Simulation summary

| Formula | Space group | Functional | Result |
|---|---|---|---|
| trigonal SrGeTeO6 | P312 | DFT-PBEsol | unit cell volume 121.5 Å³; number of atoms in the cell 9 |
| monoclinic thallium lanthanum silver telluride (Tl2LaAg2Te4) | C2/m | r2SCAN+rVV10 | unit cell volume (18 atoms) 559.1 Å³ |
| monoclinic Sn3GeO8 | C2/m | DFT-PBEsol | unit cell volume (24 atoms) 275.4 Å³ |
| hexagonal calcium oxide (CaO) | P63/mmc | DFT-PBEsol | unit cell volume 54.30 Å³; number of atoms in the cell 4; volume per atom 13.58 Å³ |
| zircon-type GdVO4 | - | DFT-PBEsol | unit cell volume 325.7 Å³; number of formula units Z 4 |
| tetragonal strontium scandium niobium oxide (Sr2ScNbO6) | P4/mmm | MACE-MPA-0 (machine-learned potential) | unit cell volume 138.2 Å³; number of formula units Z 1; volume per atom 13.82 Å³ |
| monoclinic calcium gold bromide (CaAuBr4) | P21/c | r2SCAN+rVV10 | unit cell volume (12 atoms) 357.8 Å³ |
| tetragonal intermetallic Y3Mg2In | P4/mmm | r2SCAN+SOC | unit cell volume 163.2 Å³; number of formula units Z 1 |
| monoclinic lithium titanium oxide (Li7Ti5O12) | C2/m | DFT-r2SCAN | unit cell volume 429.6 Å³; number of atoms in the cell 48 |
| monoclinic Cu2Ga2Te3S | C2 | r2SCAN+rVV10 | unit cell volume 392.5 Å³; number of atoms in the cell 16; volume per atom 24.53 Å³ |
| monoclinic Ca2BeI4Br2 | Cm | r2SCAN+rVV10 | unit cell volume (Z = 2) 630.5 Å³ |
| monoclinic Li2HgSiS3Se | Cm | r2SCAN+D3(BJ)-ATM | unit cell volume (Z = 2) 336.5 Å³ |
| cubic Si5C3 | P-43m | PBE+D3 | unit cell volume 100.5 Å³; number of atoms in the cell 8; volume per atom 12.56 Å³ |
| tetragonal beryllium mercury telluride (BeHg3Te4) | I-42m | SevenNet-0 (machine-learned potential) | unit cell volume 520.6 Å³; number of formula units Z 2; volume per atom 32.53 Å³ |
| orthorhombic manganese tungsten iodide (MnWI5) | Cmme | r2SCAN+U+rVV10 | unit cell volume (28 atoms) 1120 Å³ |
| stannite Cu2FeSnS4 | - | DFT-PBE | unit cell volume 320.8 Å³; number of atoms in the cell 16 |